1. monoclinic C9H7AgN2 [P21, No. 4], point defect V(H), Wyckoff position 2a at (0.45, 0.34, 0.78), chemical potentials set by the host's decomposition phases: r2SCAN+rVV10 with HSE06 band edges energy of defect formation with the Fermi level at the gap centre 2.29 eV